{"compound": "Li2BiSbTe4", "space_group": "P2/m", "method": "r2SCAN+rVV10", "calculated least direct gap [eV]": 1.14, "calculated band gap with spin-orbit coupling [eV]": 0.49}
{"compound": "Pu2TlLiS4", "space_group": "Cmcm", "method": "HSE06 hybrid DFT", "calculated least direct gap [eV]": 1.95}
{"compound": "IrVP", "space_group": "Pnma", "method": "r2SCAN meta-GGA", "calculated least direct gap [eV]": 0.39, "calculated band gap with spin-orbit coupling [eV]": 0.25}
{"compound": "BaCN2", "space_group": "R-3m", "method": "HSE06 hybrid DFT", "calculated least direct gap [eV]": 5.07, "calculated band gap with spin-orbit coupling [eV]": 3.98}
{"compound": "CrBi2O6", "space_group": "P4_2/mnm", "method": "HSE06 hybrid DFT", "calculated least direct gap [eV]": 0.30}
{"compound": "Rb3BO3", "space_group": "P2_1/c", "method": "HSE06 hybrid DFT", "calculated least direct gap [eV]": 4.18, "calculated band gap with spin-orbit coupling [eV]": 4.18}
{"compound": "Cs2NpPuSe4", "space_group": "P2/m", "method": "HSE06 hybrid DFT", "calculated least direct gap [eV]": 1.49}
{"compound": "CeLa2Cs3S6", "space_group": "C2/m", "method": "HSE06 hybrid DFT", "calculated least direct gap [eV]": 2.90}
{"compound": "Mo3Se4S2", "space_group": "P3m1", "method": "GW (G0W0@r2SCAN)", "calculated least direct gap [eV]": 1.05, "quasiparticle weight at valence top": 0.74, "quasiparticle weight at conduction bottom": 0.73, "calculated band gap with spin-orbit coupling [eV]": 0.91, "calculated least direct gap with spin-orbit coupling [eV]": 0.98}
{"compound": "ordered ZnSn0.5Ge0.5N2", "space_group": "Pmn2_1", "method": "HSE06 hybrid DFT", "calculated least direct gap [eV]": 1.98, "calculated band gap with spin-orbit coupling [eV]": 1.98, "density [g/cm³]": 6.36, "energy above competing phases [meV/atom]": 25}
{"compound": "CsMoO2F3", "space_group": "Imma", "method": "HSE06 hybrid DFT", "calculated least direct gap [eV]": 5.18, "calculated band gap with spin-orbit coupling [eV]": 5.13}
{"compound": "C4H20N4O6P2Zn", "space_group": "P21/c", "method": "r2SCAN+rVV10", "calculated least direct gap [eV]": 4.92}